Simulation summary

tetragonal GaSnZn2 (I-42d) by r²SCAN (remark: elastically unstable) -> 11 component of the elastic stiffness tensor in Voigt notation 47.1 GPa, 12 component of the elastic stiffness tensor in Voigt notation 67.6 GPa, 13 component of the elastic stiffness tensor in Voigt notation 35.4 GPa, 33 component of the elastic stiffness tensor in Voigt notation 187 GPa, 44 component of the elastic stiffness tensor in Voigt notation 32.6 GPa, 66 component of the elastic stiffness tensor in Voigt notation 4.8 GPa
orthorhombic Mg5Pd6Sn (Cmmm) by r²SCAN -> 11 component of the elastic stiffness tensor in Voigt notation 184 GPa, 12 component of the elastic stiffness tensor in Voigt notation 44.4 GPa, 13 component of the elastic stiffness tensor in Voigt notation 102 GPa, 22 component of the elastic stiffness tensor in Voigt notation 183 GPa, 23 component of the elastic stiffness tensor in Voigt notation 104 GPa, 33 component of the elastic stiffness tensor in Voigt notation 126 GPa
TiNbMo6 (Amm2) by r²SCAN -> 11 component of the elastic stiffness tensor in Voigt notation 360 GPa, 12 component of the elastic stiffness tensor in Voigt notation 149 GPa, 13 component of the elastic stiffness tensor in Voigt notation 210 GPa, 22 component of the elastic stiffness tensor in Voigt notation 417 GPa, 23 component of the elastic stiffness tensor in Voigt notation 147 GPa, 33 component of the elastic stiffness tensor in Voigt notation 363 GPa
orthorhombic Ba4Se3Te (Pmmm) by r2SCAN+rVV10 -> 44 component of the elastic stiffness tensor in Voigt notation 14.6 GPa, 55 component of the elastic stiffness tensor in Voigt notation 39.1 GPa, 66 component of the elastic stiffness tensor in Voigt notation 14.7 GPa
monoclinic Mo3O10Rb2 (C2/c) by r²SCAN -> 44 component of the elastic stiffness tensor in Voigt notation 8.0 GPa, 55 component of the elastic stiffness tensor in Voigt notation 20.1 GPa, 66 component of the elastic stiffness tensor in Voigt notation 7.2 GPa, 15 component of the elastic stiffness tensor in Voigt notation -3.0 GPa, 25 component of the elastic stiffness tensor in Voigt notation -3.4 GPa, 35 component of the elastic stiffness tensor in Voigt notation -2.6 GPa
monoclinic O7P2Pt (P2_1/c) by r²SCAN -> 44 component of the elastic stiffness tensor in Voigt notation 106 GPa, 55 component of the elastic stiffness tensor in Voigt notation 42.3 GPa, 66 component of the elastic stiffness tensor in Voigt notation 66.5 GPa, 15 component of the elastic stiffness tensor in Voigt notation -0.7 GPa, 25 component of the elastic stiffness tensor in Voigt notation -24.1 GPa, 35 component of the elastic stiffness tensor in Voigt notation -13.3 GPa
tetragonal GaMoPt6 (P4/mmm) by r²SCAN -> 11 component of the elastic stiffness tensor in Voigt notation 344 GPa, 12 component of the elastic stiffness tensor in Voigt notation 213 GPa, 13 component of the elastic stiffness tensor in Voigt notation 207 GPa, 33 component of the elastic stiffness tensor in Voigt notation 337 GPa, 44 component of the elastic stiffness tensor in Voigt notation 96.0 GPa, 66 component of the elastic stiffness tensor in Voigt notation 110 GPa
La4Ni2C5 (Pmm2) by r²SCAN -> 11 component of the elastic stiffness tensor in Voigt notation 176 GPa, 12 component of the elastic stiffness tensor in Voigt notation 78.2 GPa, 13 component of the elastic stiffness tensor in Voigt notation 71.6 GPa, 22 component of the elastic stiffness tensor in Voigt notation 152 GPa, 23 component of the elastic stiffness tensor in Voigt notation 53.7 GPa, 33 component of the elastic stiffness tensor in Voigt notation 214 GPa
trigonal Cu2P2Ti (P-3m1) by r²SCAN -> 11 component of the elastic stiffness tensor in Voigt notation 240 GPa, 12 component of the elastic stiffness tensor in Voigt notation 94.6 GPa, 13 component of the elastic stiffness tensor in Voigt notation 91.3 GPa, 33 component of the elastic stiffness tensor in Voigt notation 221 GPa, 44 component of the elastic stiffness tensor in Voigt notation 68.2 GPa, 14 component of the elastic stiffness tensor in Voigt notation 16.6 GPa
monoclinic BiNO5Sr (Cm) by r²SCAN -> 44 component of the elastic stiffness tensor in Voigt notation 19.7 GPa, 55 component of the elastic stiffness tensor in Voigt notation 17.1 GPa, 66 component of the elastic stiffness tensor in Voigt notation 19.6 GPa, 15 component of the elastic stiffness tensor in Voigt notation 3.5 GPa, 25 component of the elastic stiffness tensor in Voigt notation 0.0 GPa, 35 component of the elastic stiffness tensor in Voigt notation -1.6 GPa
triclinic CuLaO8W2 (P-1) by r²SCAN -> 45 component of the elastic stiffness tensor in Voigt notation 7.4 GPa, 46 component of the elastic stiffness tensor in Voigt notation 0.3 GPa, 56 component of the elastic stiffness tensor in Voigt notation 2.7 GPa
LaMg14Al (Amm2) by r²SCAN -> 44 component of the elastic stiffness tensor in Voigt notation 0.7 GPa, 55 component of the elastic stiffness tensor in Voigt notation 18.9 GPa, 66 component of the elastic stiffness tensor in Voigt notation 17.3 GPa
triclinic As6Ba2O11 (P1) by r²SCAN -> 44 component of the elastic stiffness tensor in Voigt notation 11.1 GPa, 55 component of the elastic stiffness tensor in Voigt notation 19.4 GPa, 66 component of the elastic stiffness tensor in Voigt notation 26.0 GPa, 14 component of the elastic stiffness tensor in Voigt notation -1.1 GPa, 15 component of the elastic stiffness tensor in Voigt notation -4.7 GPa, 16 component of the elastic stiffness tensor in Voigt notation -0.2 GPa
triclinic O7P2SnZn (P-1) by r²SCAN -> 45 component of the elastic stiffness tensor in Voigt notation 0.1 GPa, 46 component of the elastic stiffness tensor in Voigt notation 1.8 GPa, 56 component of the elastic stiffness tensor in Voigt notation -4.8 GPa
monoclinic Ca2PtSn3 (Cm) by r²SCAN -> 44 component of the elastic stiffness tensor in Voigt notation 26.0 GPa, 55 component of the elastic stiffness tensor in Voigt notation 24.0 GPa, 66 component of the elastic stiffness tensor in Voigt notation 26.4 GPa, 15 component of the elastic stiffness tensor in Voigt notation 2.8 GPa, 25 component of the elastic stiffness tensor in Voigt notation 14.2 GPa, 35 component of the elastic stiffness tensor in Voigt notation 2.1 GPa
rhombohedral O6ScTaV2 (R3) by r2SCAN+U -> 11 component of the elastic stiffness tensor in Voigt notation 274 GPa, 12 component of the elastic stiffness tensor in Voigt notation 130 GPa, 13 component of the elastic stiffness tensor in Voigt notation 136 GPa, 33 component of the elastic stiffness tensor in Voigt notation 263 GPa, 44 component of the elastic stiffness tensor in Voigt notation 87.3 GPa, 14 component of the elastic stiffness tensor in Voigt notation -8.2 GPa
orthorhombic Ni3Pt3Sc2 (Pmmm) by r²SCAN -> 44 component of the elastic stiffness tensor in Voigt notation 120 GPa, 55 component of the elastic stiffness tensor in Voigt notation 110 GPa, 66 component of the elastic stiffness tensor in Voigt notation 106 GPa
tetragonal Al4Cu3La2Zn (P-4m2) by r²SCAN -> 11 component of the elastic stiffness tensor in Voigt notation 164 GPa, 12 component of the elastic stiffness tensor in Voigt notation 30.4 GPa, 13 component of the elastic stiffness tensor in Voigt notation 68.1 GPa, 33 component of the elastic stiffness tensor in Voigt notation 121 GPa, 44 component of the elastic stiffness tensor in Voigt notation 52.3 GPa, 66 component of the elastic stiffness tensor in Voigt notation 39.2 GPa
rhombohedral InScTe2 (R-3m) by r2SCAN+rVV10 -> 11 component of the elastic stiffness tensor in Voigt notation 69.4 GPa, 12 component of the elastic stiffness tensor in Voigt notation 18.2 GPa, 13 component of the elastic stiffness tensor in Voigt notation 23.6 GPa, 33 component of the elastic stiffness tensor in Voigt notation 60.1 GPa, 44 component of the elastic stiffness tensor in Voigt notation 33.1 GPa, 14 component of the elastic stiffness tensor in Voigt notation 13.7 GPa
fcc Sm by r²SCAN -> 11 component of the elastic stiffness tensor in Voigt notation 49.5 GPa, 12 component of the elastic stiffness tensor in Voigt notation 29.3 GPa, 44 component of the elastic stiffness tensor in Voigt notation 28.4 GPa
monoclinic AsCaP (C2) by r²SCAN -> 44 component of the elastic stiffness tensor in Voigt notation 35.8 GPa, 55 component of the elastic stiffness tensor in Voigt notation 33.7 GPa, 66 component of the elastic stiffness tensor in Voigt notation 34.7 GPa, 15 component of the elastic stiffness tensor in Voigt notation 0.1 GPa, 25 component of the elastic stiffness tensor in Voigt notation -7.8 GPa, 35 component of the elastic stiffness tensor in Voigt notation -11.9 GPa
hexagonal La2Ni7 by r²SCAN -> 11 component of the elastic stiffness tensor in Voigt notation 197 GPa, 12 component of the elastic stiffness tensor in Voigt notation 114 GPa, 13 component of the elastic stiffness tensor in Voigt notation 85.6 GPa, 33 component of the elastic stiffness tensor in Voigt notation 211 GPa, 44 component of the elastic stiffness tensor in Voigt notation 46.9 GPa
AgPSe4 (P-1) by r2SCAN+rVV10 -> 24 component of the elastic stiffness tensor in Voigt notation 6.0 GPa, 25 component of the elastic stiffness tensor in Voigt notation -7.0 GPa, 26 component of the elastic stiffness tensor in Voigt notation -6.8 GPa, 34 component of the elastic stiffness tensor in Voigt notation 5.2 GPa, 35 component of the elastic stiffness tensor in Voigt notation -8.8 GPa, 36 component of the elastic stiffness tensor in Voigt notation -10.0 GPa
La2CoNi3P4 (P-4m2) by r²SCAN -> 11 component of the elastic stiffness tensor in Voigt notation 229 GPa, 12 component of the elastic stiffness tensor in Voigt notation 83.4 GPa, 13 component of the elastic stiffness tensor in Voigt notation 92.8 GPa, 33 component of the elastic stiffness tensor in Voigt notation 217 GPa, 44 component of the elastic stiffness tensor in Voigt notation 107 GPa, 66 component of the elastic stiffness tensor in Voigt notation 71.7 GPa